DFT results

Task: estimate the DFT (r2SCAN) result for ScRhAu₂ [P4/mmm, tetragonal].
Answer: unscreened Drude ħω_p 3.00 eV, minimum unscreened ħω_p over polarizations 2.63 eV, lowest volume plasmon energy Ep 10.25 eV, opaque-surface solar absorptance α_sol 40 %, visible light transmittance of a 10 nm film 12 % and hyperbolic window width 0.00 eV

Q: What does DFT (r2SCAN) give for Y₂AgAl [P4/mmm, tetragonal]?
A: The unscreened Drude ħω_p is 3.78 eV, the minimum unscreened ħω_p over polarizations is 3.70 eV, the lowest volume plasmon energy Ep is 12.31 eV, the localised surface plasmon Q factor (−ε1/ε2) for 633 nm light is 0.17, the opaque-surface solar absorptance α_sol is 44 % and the visible light transmittance of a 10 nm film is 25 %.